## monoclinic UK2B2O7 (C2/c)
r²SCAN results
principal component of the electric field gradient at the boron site: 3.02 ×10²¹ V/m²
asymmetry parameter of the electric field gradient at B: 0.31
B NQCC (absolute value): 2.97 MHz
maximum boron nuclear quadrupole resonance (NQR) frequency: 1.51 MHz

## monoclinic ScAc2Cs3S6 (C2/m)
r²SCAN+rVV10 results
principal component of the electric field gradient at the scandium site: 0.32 ×10²¹ V/m²
asymmetry parameter of the electric field gradient at Sc: 0.55
Sc NQCC (absolute value): 1.72 MHz
maximum scandium nuclear quadrupole resonance (NQR) frequency: 0.358 MHz
principal component of the electric field gradient at the actinium site: 20.0 ×10²¹ V/m²
asymmetry parameter of the electric field gradient at Ac: 0.05

## trigonal Zn2NaRbP2 (P-3m1)
r²SCAN results
principal component of the electric field gradient at the phosphorus site: -1.65 ×10²¹ V/m²
asymmetry parameter of the electric field gradient at P: 0.00

## orthorhombic AlAg5Sc6 (Cmmm)
r²SCAN results
principal component of the electric field gradient at the aluminum site: 0.30 ×10²¹ V/m²
asymmetry parameter of the electric field gradient at Al: 0.18
Al NQCC (absolute value): 1.05 MHz
maximum aluminum nuclear quadrupole resonance (NQR) frequency: 0.313 MHz

## tetragonal AlInNi2Co2Mn2 (P-4m2)
r²SCAN results
principal component of the electric field gradient at the aluminum site: 0.16 ×10²¹ V/m²
asymmetry parameter of the electric field gradient at Al: 0.00
Al NQCC (absolute value): 0.573 MHz
maximum aluminum nuclear quadrupole resonance (NQR) frequency: 0.172 MHz

## Sc5NiAu4 (P4/mmm)
r²SCAN results
principal component of the electric field gradient at the nickel site: 0.45 ×10²¹ V/m²
asymmetry parameter of the electric field gradient at Ni: 0.00
Ni NQCC (absolute value): 1.76 MHz
maximum nickel nuclear quadrupole resonance (NQR) frequency: 0.881 MHz

## Sc4GePSe2 (P2/m)
r²SCAN results
principal component of the electric field gradient at the germanium site: 0.36 ×10²¹ V/m²
asymmetry parameter of the electric field gradient at Ge: 0.93
Ge NQCC (absolute value): 1.73 MHz
maximum germanium nuclear quadrupole resonance (NQR) frequency: 0.267 MHz
principal component of the electric field gradient at the phosphorus site: 0.20 ×10²¹ V/m²
asymmetry parameter of the electric field gradient at P: 0.95

## CuZn2SbSe4 (I-42m)
r²SCAN+rVV10 results
principal component of the electric field gradient at the selenium site: -8.26 ×10²¹ V/m²
asymmetry parameter of the electric field gradient at Se: 0.88

## double perovskite barium ytterbium niobate
r²SCAN results
principal component of the electric field gradient at the barium site: -0.178 ×10²¹ V/m²
asymmetry parameter of the electric field gradient at Ba: 0.00
Ba NQCC (absolute value): 1.02 MHz
maximum barium nuclear quadrupole resonance (NQR) frequency: 0.509 MHz
principal component of the electric field gradient at the niobium site: -0.29 ×10²¹ V/m²
asymmetry parameter of the electric field gradient at Nb: 0.00

## tetragonal CoFeGd2Si2 (P-4m2)
r²SCAN results
principal component of the electric field gradient at the gadolinium site: -3.03 ×10²¹ V/m²
asymmetry parameter of the electric field gradient at Gd: 0.71
Gd NQCC (absolute value): 92.9 MHz
maximum gadolinium nuclear quadrupole resonance (NQR) frequency: 50.2 MHz
principal component of the electric field gradient at the iron site: -0.17 ×10²¹ V/m²
asymmetry parameter of the electric field gradient at Fe: 0.00

## monoclinic MoWGaO6 (Pc)
r²SCAN+U results
principal component of the electric field gradient at the gallium site: -3.63 ×10²¹ V/m²
asymmetry parameter of the electric field gradient at Ga: 0.94
Ga NQCC (absolute value): 15.0 MHz
maximum gallium nuclear quadrupole resonance (NQR) frequency: 8.53 MHz
principal component of the electric field gradient at the tungsten site: -13.2 ×10²¹ V/m²
asymmetry parameter of the electric field gradient at W: 0.34

## tetragonal Al2Ir2CoCrV2 (P-4m2)
r²SCAN results
principal component of the electric field gradient at the vanadium site: -1.18 ×10²¹ V/m²
asymmetry parameter of the electric field gradient at V: 0.54
V NQCC (absolute value): 1.49 MHz
maximum vanadium nuclear quadrupole resonance (NQR) frequency: 0.309 MHz
principal component of the electric field gradient at the chromium site: -0.56 ×10²¹ V/m²
asymmetry parameter of the electric field gradient at Cr: 0.00